Computed values

DFT-HSE06 run on Na4Zn3V3O12Cl (No. 218) finished: theoretical minimum vertical gap between the valence and conduction bands = 5.11 eV
DFT-r2SCAN run on intermetallic Sr2Pd3Au (No. 166) finished: single-crystal elastic constant C11 = 138 GPa, single-crystal elastic constant C12 = 62.5 GPa, single-crystal elastic constant C13 = 62.5 GPa, single-crystal elastic constant C33 = 155 GPa, single-crystal elastic constant C44 = 31.4 GPa, single-crystal elastic constant C14 = 7.9 GPa
DFT-HSE06 run on TlMnInCl4 (P21/m) finished: theoretical minimum vertical gap between the valence and conduction bands = 3.91 eV, theoretical E_gap with SO coupling = 3.50 eV
DFT-PBE run on monoclinic chromium(III) chloride finished: heat of formation = -1.18 eV atom⁻¹ [observed: formation enthalpy -570.3 kJ/mol, or -1.478 eV/atom (monoclinic, 298 K)]
DFT-r2SCAN run on zinc-blende cobalt(II) oxide finished: maximum local magnetic moment = 2.28 μ_B, volume magnetization μ0M = 0.00 T, energy change from FM to the most stable non-FM ordering = -140 meV per magnetic atom [observed: CoO (NaCl type, Fm-3m): ordered moment 3.8 μB (for Co, extrapolated to 0 K)]
r2SCAN+rVV10 with HSE06 band edges run on cubic MgO (100) covered by tetragonal TaNi2 (001) (remark: this method failed a lab check: a barrier's change between two metals on one substrate) finished: Schottky barrier Φn = 3.20 eV, Schottky barrier Φp = 3.49 eV
DFT-PBEsol run on intermetallic BaCuSn3 (No. 107) finished: theoretical E_gap = 0.00 eV
r2SCAN+rVV10 with HSE06 band edges run on GeS (P21/m), Ga on Ge's site, in the growth that favours it most (remark: The perfect crystal gains by a distortion that a defect or a carrier set off in another calculation, so it is probably unstable at 0 K, and these numbers are for the undistorted form) finished: defect formation enthalpy with the Fermi energy at midgap = 0.70 eV
r2SCAN+rVV10 run on C15H10BF2NO (No. 2) finished: electron effective mass along a direction 12° from [011] = 2.0 mₑ, electron effective mass along a direction 14° from [110] = 9.3 mₑ
r2SCAN+rVV10 run on CsReBrCl3 (Ama2) finished: theoretical direct band gap with SOC = 1.28 eV
r2SCAN with HSE06 band edges run on largely disordered Zr3Os in contact with a-Al2O3, with 4.5 O/nm² at the interface (remark: a learned potential made the glass; doubtful) finished: Schottky barrier Φp = 4.879 eV
vdW-DF-C09 run on intermetallic IrCu3 (No. 187) finished: heat of formation = 0.09 eV atom⁻¹
HSE06 + SOC run on Hf2ZrPt4Sb4 (I-42m) finished: intrinsic a-axis thermopower at 900 K = 50 μV K⁻¹, Seebeck coefficient along c at zero doping and T = 900 K = -101 μV K⁻¹
DFT-r2SCAN run on Ba2Sn3O8 (barium tin oxide) (No. 12), (31-1) surface, top layer O, then O and Sn finished: outward displacement of the outermost O atoms relative to the slab centre = -0.12 angstrom
r2SCAN+U run on NiZrTeO6 (No. 163) finished: single-crystal elastic constant C11 = 284 GPa, single-crystal elastic constant C12 = 152 GPa, single-crystal elastic constant C13 = 74.2 GPa, single-crystal elastic constant C33 = 166 GPa, single-crystal elastic constant C44 = 52.5 GPa, single-crystal elastic constant C15 = -13.6 GPa
SevenNet-0 (machine-learned potential) run on ZrRuSi (Pnma), -1.2% uniaxial strain along [001] finished: strain-induced change in total energy = 0.615 meV atom⁻¹, σ_uniaxial (tensile > 0) = -0.989 GPa
DFT-HSE06 run on Ti2Pb (P63/mmc) (remark: doubtful: the average over energy may be far from the value at the Fermi level itself, and can even change the other way) finished: density of states within about 0.2 eV of the Fermi energy = 0.279 states/eV per atom
r2SCAN+rVV10 run on K3YU2Te6 (C2/m) finished: hull distance = 2 meV atom⁻¹, E_coh per atom = 4.23 eV atom⁻¹, mass density = 5.50 g/cc, formation enthalpy with spin-orbit coupling = -1.356 eV atom⁻¹
DFT-r2SCAN run on intermetallic Ca2LaZn9 (No. 166) finished: single-crystal elastic constant C11 = 106 GPa, single-crystal elastic constant C12 = 45.9 GPa, single-crystal elastic constant C13 = 42.2 GPa, single-crystal elastic constant C33 = 120 GPa, single-crystal elastic constant C44 = 42.1 GPa, single-crystal elastic constant C14 = 0.1 GPa
r2SCAN+rVV10 run on P63/mmc WS2(0001) on P63/mmc AgAlO2(10-10) finished: work of separation per unit area = 0.412 J/m², shortest film–substrate distance = 2.93 angstrom, interface dipole = -0.0323 eV
DFT-PBEsol run on Nb2CrZn (P4/mmm), on the lattice of Nb2MoZn (remark: without LO-TO splitting) finished: highest Γ-point phonon frequency = 250 cm⁻¹
DFT-r2SCAN run on ThRu2P2 (thorium ruthenium phosphide) (No. 62) finished: principal EFG component Vzz at the Th site = -15.2 ×10²¹ V/m², ηQ(Th) = 0.31, absolute value of eQV_zz/h at the thorium nucleus = 1146 MHz, highest Th NQR frequency = 338 MHz
DFT-HSE06 run on In2Ti2O7 (indium titanium oxide) (No. 12), Sn on the In site finished: (+/-) level relative to the valence band maximum = 4.06 eV, (+/-) level's depth below the conduction band minimum = 0.80 eV
DFT-PBEsol run on LiO (C2/m), Mg substituting for Li, 1 in 24 finished: cell spin magnetic moment = 1 μ_B, largest on-site spin moment = 0.426 μ_B
DFT-HSE06 run on HfB2O5 (P21/c) finished: theoretical minimum vertical gap between the valence and conduction bands = 6.44 eV, theoretical E_gap with SO coupling = 6.30 eV, mass density = 6.87 g/cc, energy above the convex hull of competing phases = -19 meV atom⁻¹
DFT-r2SCAN run on PrCu2Si2 (praseodymium copper silicide) (No. 139) finished: bulk modulus B0 = 118 GPa
DFT-r2SCAN run on ZnTiO3 (P-1) finished: hull distance = 135 meV atom⁻¹, E_coh per atom = 5.47 eV atom⁻¹, mass density = 3.80 g/cc [observed: ZnTiO3 (R-3): density 5.12 g/cm³ (298 K)]
DFT-r2SCAN run on Co3NiSi8 (cobalt nickel silicide) (No. 139) finished: mass density = 5.07 g/cc, energy above the convex hull of competing phases = -11 meV atom⁻¹, E_coh per atom = 5.10 eV atom⁻¹, DOS at EF = 0.25 per eV per atom
DFT-r2SCAN run on intermetallic Gd3Pd5RhIn3 (No. 44) finished: density of states within about 0.4 eV of the Fermi energy = 0.555 states/eV per atom, spin polarization around the Fermi energy = 2.24 %, highest Γ-point phonon frequency of the simulation cell = 149.3 cm⁻¹, largest on-site spin moment = 7.111 μ_B, mixing energy relative to GdPd2In and GdRh2In in the Fm-3m structure = 11.58 meV atom⁻¹
DFT-r2SCAN run on Cs2(O2)F6 (No. 1) finished: heat of formation = -1.24 eV atom⁻¹
r2SCAN + SOC run on Li2Sc2ZrS6 (lithium scandium zirconium sulfide) (No. 12) finished: spin-orbit split-off energy = 0.10 eV, valence-band spin splitting = 0.00 meV, spin-splitting coefficient αVB = 0.00 eV Å, conduction-band spin splitting = 0.00 meV, spin-splitting parameter α of the conduction band = 0.00 eV Å
PBE0 run on InAl3Sb4 (indium aluminum antimonide) (No. 156) finished: lowest zone-center optical phonon frequency (negative if imaginary) = 35.94 cm⁻¹